- Lu<sub>2</sub>AsBi [R-3m, No. 166]: PBE+D3 volume of the conventional unit cell (hexagonal axes, 12 atoms) 311.8 Å³
- ordered Hg<sub>0.4</sub>Cd<sub>0.6</sub>S<sub>0.4</sub>Se<sub>0.6</sub> [R3m, No. 160]: Stillinger-Weber (force field) volume of the conventional unit cell (hexagonal axes, 30 atoms) 799.4 Å³
- potassium hexafluoroplatinate(V) [R-3, No. 148]: r²SCAN volume of the unit cell (hexagonal axes, Z = 3) 342.8 Å³
- SiB2O5 [Pna21]: r²SCAN unit cell volume 391.4 Å³, number of atoms in the cell 32
- ScAu<sub>5</sub> [F-43m, No. 216]: HSE06 cell volume 452.1 Å³, number of atoms in the cell 24, volume per atom 18.84 Å³
- In<sub>4</sub>AlP<sub>3</sub>As<sub>2</sub> [Imm2, No. 44]: PBEsol cell volume V 506.2 Å³, number of formula units Z 2
- CoFe [C2/m, No. 12]: PBE cell volume (16 atoms) 183.3 Å³
- Sm<sub>3</sub>YO<sub>4</sub>Br<sub>4</sub> [I4mm, No. 107]: SevenNet-0 (machine-learned potential) (remark: doubtful: it relaxed to a cell whose proportions differ from the given one's by over 8%) unit cell volume (24 atoms) 576.7 Å³